Computed values

When PtAgCuTa (Pmmm, orthorhombic) is calculated with DFT (PBE), the density is 14.03 g/cm³, the mean distance to the nearest neighbour is 2.744 Å, the lattice constant a is 2.846 Å, the lattice constant b is 4.693 Å, the lattice constant c is 4.851 Å and the mean distance from the Ta site to its 12 nearest neighbours is 2.889 Å.
When Ba2CrRuO6 (Fm-3m, cubic) is calculated with r2SCAN+U, the density is 6.90 g/cm³.